Simulation summary

## Cu2PdBr8 (C2/m, monoclinic)
r²SCAN+U+rVV10 results
unit cell volume (22 atoms): 631.2 Å³

## Sc4As3Te (Cmmm, orthorhombic)
PET-MAD-S 1.6 (machine-learned potential) results
unit cell volume: 347.2 Å³
number of atoms in the cell: 16

## Heusler YCu2In (Fm-3m, cubic)
DFT-r2SCAN results
unit cell volume (16 atoms): 286.8 Å³

## NbTiVSi6 (Fmm2, orthorhombic)
N12 results
unit cell volume: 493.7 Å³
number of atoms in the cell: 36

## SrFeP2O7 (P2_1/c, monoclinic)
r²SCAN+U results
unit cell volume: 565.8 Å³
number of atoms in the cell: 44
volume per atom: 12.86 Å³

## Ba2Hg3Ga (Pmm2, orthorhombic)
DFT-HSE06 results
unit cell volume (Z = 1): 189.0 Å³

## Ba2WO5 (Pnma)
DFT-r2SCAN results
unit cell volume: 491.8 Å³
number of atoms in the cell: 32

## AgRhAl4Cu4 (P4/m)
DFT-PBEsol results
unit cell volume (Z = 1): 131.1 Å³